DFT results

[HSE06 hybrid DFT] LaAu2Cd2 (I4/mmm, No. 139): ΔEf = -0.58 eV/atom
[DFT (PBEsol)] WNi4Cu (F-43m, No. 216): ΔEf = 0.04 eV/atom
[r2SCAN meta-GGA] ScAl (P4mm, No. 99): ΔEf = -0.42 eV/atom
[rVV10] trirutile-type NiTa2O6: ΔEf = -2.57 eV/atom
[r2SCAN meta-GGA] NbW (P4/nmm, No. 129): ΔEf = -0.05 eV/atom
[HSE06 hybrid DFT] PtCu6 (R-3): ΔEf = -0.10 eV/atom
[r2SCAN meta-GGA] ZnAlGe2As4 (Fmm2): ΔEf = -0.20 eV/atom
[r2SCAN meta-GGA] TiNb2C2 (R-3m, No. 166): ΔEf = -0.77 eV/atom